Simulation summary

Q: What does PBEsol give for AgAuSn in I4/mmm, No. 139?
A: The volume of the unit cell is 236.3 Å³ and the number of formula units Z is 4.

Q: What does r2SCAN give for Tl2PbGeI6 in R3, No. 146?
A: The volume of the conventional unit cell (hexagonal axes) is 1320 Å³ and the number of formula units Z is 3.

Q: What does HSEsol give for NbPd3 in Fmmm, No. 69?
A: The unit cell volume is 235.9 Å³, the number of formula units Z is 4 and the volume per atom is 14.75 Å³.

Task: estimate the r²SCAN+rVV10 result for C10H10BrO5P in P-1, No. 2.
Answer: unit cell volume (54 atoms) 536.8 Å³

Task: estimate the r2SCAN result for Ba3Sn2S in Cmmm, No. 65.
Answer: unit cell volume 458.6 Å³ and number of formula units Z 2

Task: estimate the rVV10 result for InGaSe3 in Cmc2_1, No. 36.
Answer: unit cell volume 536.0 Å³ and number of formula units Z 4

Q: What does PBEsol give for ZnCdTe2 in P-4m2, No. 115?
A: The unit cell volume (4 atoms) is 123.9 Å³.

Task: estimate the HSE06 result for LiAlSi in F-43m, No. 216.
Answer: conventional cell volume 206.2 Å³ and number of formula units Z 4

Q: What does LDA give for chalcopyrite silver gallium telluride?
A: The cell volume V is 459.0 Å³, the number of formula units Z is 4 and the volume per atom is 28.69 Å³.

Q: What does rev-vdW-DF2 give for CdCl2-type cobalt dichloride in R-3m, No. 166?
A: The unit cell volume (hexagonal axes) is 179.4 Å³ and the number of atoms in the cell is 9.

Task: estimate the PET-OMat-S (machine-learned potential) result for TaNbC2 in C2/m, No. 12.
Answer: unit cell volume 272.0 Å³ and number of atoms in the cell 24

Task: estimate the r2SCAN result for antifluorite magnesium germanide in Fm-3m, No. 225.
Answer: conventional cell volume 258.1 Å³, number of atoms in the cell 12 and volume per atom 21.51 Å³

Task: estimate the r2SCAN result for Zr4NbC4 in I4/m, No. 87.
Answer: cell volume V (Z = 2) 253.8 Å³ and volume per atom 14.10 Å³

Task: estimate the PBE result for VCoSi in Pnma, No. 62.
Answer: cell volume (12 atoms) 145.2 Å³

Q: What does r2SCAN give for Mg5ZnS4Te2 in P3m1, No. 156?
A: The conventional cell volume is 304.6 Å³ and the number of atoms in the cell is 12.

Q: What does PBEsol give for GeTa2C2Sn in I-4m2?
A: The unit-cell volume is 206.5 Å³ and the number of formula units Z is 2.

Q: What does PBEsol give for Cr2Pd4AgAu in I4/mmm, No. 139?
A: The volume of the conventional unit cell (Z = 2) is 236.9 Å³ and the volume per atom is 14.81 Å³.

Q: What does PBE give for La5Tl2 in I4/mmm?
A: The unit cell volume is 948.4 Å³ and the number of atoms in the cell is 28.

Task: estimate the r²SCAN+rVV10 result for C5FeO5 in C2/c, No. 15.
Answer: volume of the unit cell (44 atoms) 647.6 Å³

Task: estimate the SCAN result for RbBiO2 in R-3m.
Answer: cell volume V (hexagonal axes) 222.3 Å³ and number of atoms in the cell 12

Task: estimate the PBEsol result for IrBiTe in P2_13, No. 198.
Answer: unit-cell volume 277.1 Å³, number of formula units Z 4 and volume per atom 23.09 Å³

Task: estimate the HISS+SOC result for PdAl2 in Fm-3m, No. 225.
Answer: unit-cell volume (12 atoms) 204.8 Å³ and volume per atom 17.06 Å³

Task: estimate the LDA result for Ba3CaO4 in Pm-3m, No. 221.
Answer: unit cell volume (8 atoms) 149.4 Å³

Task: estimate the rev-vdW-DF2 result for Mg2NCl in P-6m2.
Answer: unit cell volume 221.2 Å³ and number of atoms in the cell 12

Q: What does PBEsol give for Pt2CoIrSi8 in R3m, No. 160?
A: The volume of the conventional unit cell (hexagonal axes, 36 atoms) is 535.1 Å³.

Task: estimate the r²SCAN+D4 result for MgCdSSe in Cm, No. 8.
Answer: unit cell volume 407.2 Å³ and number of formula units Z 4

Task: estimate the r2SCAN result for Sc3Ir3Ge2B in P-62m.
Answer: unit-cell volume 136.0 Å³, number of formula units Z 1 and volume per atom 15.11 Å³

Q: What does PBE+U give for Na2CrF5 in C2/c, No. 15?
A: The cell volume V is 443.8 Å³ and the number of formula units Z is 4.

Task: estimate the PBEsol result for CoPd3GeSi3 in Pm.
Answer: cell volume (Z = 1) 112.4 Å³ and volume per atom 14.05 Å³

Task: estimate the HSE06 result for Zr2CO in P4/mmm, No. 123.
Answer: unit cell volume (4 atoms) 49.22 Å³

Q: What does PBE+D3(BJ) give for InGaSe2Te in R3m?
A: The volume of the unit cell (hexagonal axes) is 367.0 Å³, the number of formula units Z is 3 and the volume per atom is 24.46 Å³.

Task: estimate the PBEsol+SOC result for UFe3B2 in P6/mmm.
Answer: cell volume V 61.69 Å³ and number of formula units Z 1